First-principles data

## orthorhombic ScPb (space group Cmcm, no. 63)
HSE results
volume of the unit cell (8 atoms): 200.6 Å³
volume per atom: 25.08 Å³

## triclinic Sn2Nb5O12 (space group P-1, no. 2)
r²SCAN results
volume of the unit cell (19 atoms): 272.5 Å³
volume per atom: 14.34 Å³

## triclinic La2Si2O7 (space group P-1, no. 2)
r²SCAN results
volume of the unit cell (Z = 1): 154.1 Å³

## Hf3RhCo2 (space group P4/mmm)
SevenNet-l3i5 (machine-learned potential) results
volume of the unit cell: 98.10 Å³
number of formula units Z: 1

## monoclinic W5Cr (space group C2/m, no. 12)
GGA-PBEsol results
volume of the unit cell (12 atoms): 180.3 Å³

## monoclinic Ba2HgBiSb (space group P21/m, no. 11)
BLYP results
volume of the unit cell (10 atoms): 422.3 Å³

## orthorhombic GaSe (space group Pnnm, no. 58)
r²SCAN+rVV10 results
volume of the unit cell (8 atoms): 190.1 Å³
volume per atom: 23.76 Å³

## monoclinic LaYO2(O2) (space group Cm, no. 8)
HSE results
volume of the unit cell: 168.7 Å³
number of atoms in the cell: 12